Computed values

C13H17ClN4O4 [No. 4] by r²SCAN+rVV10 → Vzz(Cl) 34.6 ×10²¹ V/m², chlorine electric field gradient (EFG) asymmetry parameter 0.01, magnitude of CQ(Cl) 68.3 MHz, max. NQR freq. (Cl) 34.1 MHz
(100) VTa9O25 surface [No. 82], outermost layer half a plane of O, subsurface TaO2, from the bulk band edges by DFT-r2SCAN → surface ionisation energy 7.68 eV
Al2MnB2 [No. 127] by DFT-PBEsol → net spin moment 0.08 μ_B/atom
Cs2GeBr6 [No. 225] by PET-OMAD-S+D3(BJ) (machine-learned potential) → formation enthalpy -1.45 eV per atom